DFT results

At the HSE06 with spin–orbit coupling level, conduction electrons in CsCaCO3F [P-62m, hexagonal] shows a maximum power factor per unit relaxation time (PF/τ) at 300 K of 3.1 ×10¹⁰ W/(m K² s), a maximum power factor per unit relaxation time (PF/τ) at 600 K of 8.4 ×10¹⁰ W/(m K² s) and a maximum power factor per unit relaxation time (PF/τ) at 900 K of 14 ×10¹⁰ W/(m K² s).